Simulation summary

scandium zirconium silicide (Sc$_5$ZrSi$_4$) (P4/m, #83)
functional: DFT (PBE)
cell volume V (Z = 1): 192.4 Å³

copper oxide (Cu$_{15}$O$_8$) (C2/m, #12)
functional: r2SCAN+U+rVV10
cell volume V (Z = 2): 592.5 Å³

Na-Ca-Tl-Sn compound NaCaTlSn (F$\bar{4}$3m, #216)
functional: DFT (r2SCAN)
cell volume V: 442.9 Å³
number of formula units Z: 4
volume per atom: 27.68 Å³

GaSb3O6 (P21/m)
functional: r2SCAN+rVV10
cell volume V (20 atoms): 321.6 Å³

Li3NbTe3S (R3m)
functional: DFT (PBE)
cell volume V (hexagonal axes): 812.8 Å³
number of formula units Z: 3

Li$_2$ZrTeO$_6$ (R3, #146)
functional: DFT (r2SCAN)
cell volume V (hexagonal axes, 30 atoms): 320.7 Å³
volume per atom: 10.69 Å³

fluorite ZrO$_2$
functional: DFT (r2SCAN)
cell volume V (Z = 4): 131.8 Å³
volume per atom: 10.99 Å³

Sc$_6$As$_5$Se (C2/m, #12)
functional: DFT (PBEsol)
cell volume V (Z = 2): 474.6 Å³

cadmium mercury selenide (CdHgSe$_2$) (P3m1, #156)
functional: DFT (PBEsol)
cell volume V: 114.6 Å³
number of formula units Z: 1

WMo2ReS8 (Pmm2, #25)
functional: rev-vdW-DF2
cell volume V (12 atoms): 213.6 Å³
volume per atom: 17.80 Å³

tantalum copper silicide (TaCuSi) (P6$_3$/mmc, #194)
functional: DFT (PBEsol)
cell volume V: 83.70 Å³
number of formula units Z: 2

Cd2CrAl3O8 (R-3m)
functional: DFT (PBEsol)
cell volume V (hexagonal axes): 450.2 Å³
number of formula units Z: 3